Simulation summary

* GaAlFeTa6 (space group #174), uniaxially strained by +0.5% along [0001]: PBEsol+DMFT Sommerfeld coefficient γ 12.321 mJ/(mol K²)
* Co2CaSi2 (space group #139): PBEsol+DMFT Sommerfeld coefficient γ 5.535 mJ/(mol K²)
* D022 Pt3V (space group #139), under uniaxial strain of +1.5% in the [110] direction, other dimensions fixed: PBEsol+DMFT Sommerfeld coefficient γ 16.904 mJ/(mol K²)
* Cr2Ti2CN (space group #74): PBEsol+DMFT Sommerfeld coefficient γ 8.166 mJ/(mol K²)
* Sc2IrNi3 (space group R-3m): PBEsol+DMFT Sommerfeld coefficient γ 18.396 mJ/(mol K²)
* ZnRuBa2O6 (space group #225): PBEsol+DMFT (remark: not the ground state) Sommerfeld coefficient γ 47.42 mJ/(mol K²)
* Co8Ir (space group #139): PBEsol+DMFT Sommerfeld coefficient γ 84.753 mJ/(mol K²)
* ZnRh2Ir (space group #139): PBEsol+DMFT Sommerfeld coefficient γ 7.456 mJ/(mol K²)
* Al4Co4TiTa (space group #65): PBEsol+DMFT Sommerfeld coefficient γ 90.69 mJ/(mol K²)
* PtAgMo (space group #107): PBEsol+DMFT Sommerfeld coefficient γ 4.194 mJ/(mol K²)
* Fe2SrPAs (space group #107): PBEsol+DMFT Sommerfeld coefficient γ 9.150 mJ/(mol K²)
* MoSeTe (space group #156): PBEsol+DMFT Sommerfeld coefficient γ 2.319 mJ/(mol K²)